{"formula": "CdGa2Te4", "sg": "I-42m", "xc": "HSEsol", "calculated smallest direct gap [eV]": 1.20, "density ρ [g cm⁻³]": 5.80, "energy above the convex hull of competing phases [meV atom⁻¹]": 16, "measured": "CdGa2Te4 (defect chalcopyrite, I-4): density 5.77 g/cm³"}
{"formula": "tetragonal YLiO2", "xc": "HSE06 hybrid DFT", "calculated smallest direct gap [eV]": 5.89, "density ρ [g cm⁻³]": 4.17, "energy above the convex hull of competing phases [meV atom⁻¹]": 33, "measured": "YLiO2 (phase not stated): density 4.12 g/cm³"}
{"formula": "trigonal CdY2Li2Te5", "sg": "P3m1", "xc": "HSE06 hybrid DFT", "calculated smallest direct gap [eV]": 2.55, "density ρ [g cm⁻³]": 5.21, "energy above the convex hull of competing phases [meV atom⁻¹]": 26}
{"formula": "Rb2AgBiCl6", "sg": "Fm-3m", "xc": "HSE06 hybrid DFT", "calculated smallest direct gap [eV]": 3.83}